Q: What does r2SCAN meta-GGA give for BaCoSbH2 (P63/mmc) (remark: not an altermagnet)?
A: The spin polarisation of a current along its best direction is 0.00 %, the largest altermagnetic splitting is 0.00 eV and the mean altermagnetic splitting is 0.000 eV.